Computed values

SrAg2AlSi (strontium silver aluminum silicide) in Imm2
functional: r²SCAN
conventional cell volume (Z = 2): 211.6 Å³
volume per atom: 21.16 Å³

Sr2CuN2 (strontium copper nitride) in I4/mmm
functional: r²SCAN
cell volume V (10 atoms): 182.1 Å³

Pt10InGa in C2/m
functional: HSE
cell volume V: 369.1 Å³
number of formula units Z: 2

SnV2Br6 in P-1
functional: r2SCAN+rVV10
unit cell volume: 521.1 Å³
number of formula units Z: 2
volume per atom: 28.95 Å³

Lu2Co5RuB4 in Cmmm
functional: r²SCAN
cell volume V: 260.6 Å³
number of formula units Z: 2

GdBiSe3 (gadolinium bismuth selenide) in Pnma
functional: r2SCAN+rVV10
unit cell volume (20 atoms): 531.6 Å³
volume per atom: 26.58 Å³

RbZn4Sb3 (rubidium zinc antimonide) in P4/mmm
functional: r2SCAN+rVV10
conventional cell volume (8 atoms): 210.9 Å³

Al2ZrO5 (aluminum zirconium oxide) in Cmcm
functional: r²SCAN
unit cell volume (Z = 4): 356.7 Å³

cubic perovskite potassium nickel trifluoride
functional: GGA-PBEsol
unit cell volume: 62.86 Å³
number of atoms in the cell: 5

LaNdRh4Pt6 in Immm
functional: GGA-PBEsol
unit cell volume: 420.9 Å³
number of atoms in the cell: 24

InGaAlN3 in Cm
functional: PET-OMAD-S+D3(BJ) (machine-learned potential)
conventional cell volume (12 atoms): 144.7 Å³

BaSrSnO4 in P4/nmm
functional: r²SCAN
volume of the conventional unit cell (Z = 2): 219.0 Å³